With DFT-r2SCAN, we obtain for rhombohedral Ag2 La2 Pd15 in R-3m an imaginary part of the dielectric constant due to interband transitions at 0.5 eV of 80, an imaginary part of the dielectric constant due to interband transitions at 0.75 eV of 53, an imaginary part of the dielectric constant due to interband transitions at 1 eV of 40, an imaginary part of the dielectric constant due to interband transitions at 1.25 eV of 29, an imaginary part of the dielectric constant due to interband transitions at 1.5 eV of 23 and an imaginary part of the dielectric constant due to interband transitions at 2 eV of 18. Calculations on orthorhombic Hf1 Mo1 in Imma with DFT-r2SCAN yield an imaginary part of the dielectric constant due to interband transitions at 0.5 eV of 90, an imaginary part of the dielectric constant due to interband transitions at 0.75 eV of 51, an imaginary part of the dielectric constant due to interband transitions at 1 eV of 30, an imaginary part of the dielectric constant due to interband transitions at 1.25 eV of 25, an imaginary part of the dielectric constant due to interband transitions at 1.5 eV of 19 and an imaginary part of the dielectric constant due to interband transitions at 2 eV of 17. With DFT-r2SCAN, we obtain for tetragonal Ag1 Ca1 Co1 Ge1 in P4/nmm an imaginary part of the dielectric constant due to interband transitions at 3 eV of 8.5 and an imaginary part of the dielectric constant due to interband transitions at 5 eV of 4.4. With r2SCAN+rVV10, we obtain for cubic Cl6 Ir1 K1 in F-43m an imaginary part of the dielectric constant due to interband transitions at 0.5 eV of 0.51, an imaginary part of the dielectric constant due to interband transitions at 0.75 eV of 1.4, an imaginary part of the dielectric constant due to interband transitions at 1 eV of 3.0, an imaginary part of the dielectric constant due to interband transitions at 1.25 eV of 4.6, an imaginary part of the dielectric constant due to interband transitions at 1.5 eV of 2.3 and an imaginary part of the dielectric constant due to interband transitions at 2 eV of 0.74.